Simulation summary

According to PET-OMAD-S (machine-learned potential), ZrTiSi$_4$ (space group No. 22) has a unit cell volume of 362.0 Å³, a number of formula units Z of 4 and a volume per atom of 15.08 Å³.
At the GGA-PBEsol level, Ba$_4$Zn$_2$As$_2$BiSb (space group No. 6) shows a unit cell volume of 341.9 Å³ and a number of atoms in the cell of 10.